DFT results

r2SCAN+rVV10 gives KP (#19) a lattice thermal conductivity in its worst direction at 300 K by the Boltzmann equation in r2SCAN of 0.87 W/(m K), a share of the lattice thermal conductivity that is tunnelling between modes in r2SCAN with dispersion forces at 300 K of 16 %, a mean width of the phonons, as a share of their frequency, in r2SCAN with dispersion forces at 300 K of 3.0 %, a ratio of the best direction's lattice thermal conductivity to the worst's at 300 K by the Boltzmann equation in r2SCAN of 1.97, a free path beyond which half of the heat is carried at 300 K by the Boltzmann equation in r2SCAN of 7.3 nm and a mean lattice thermal conductivity with one isotope of each element at 300 K by the Boltzmann equation in r2SCAN of 1.16 W/(m K).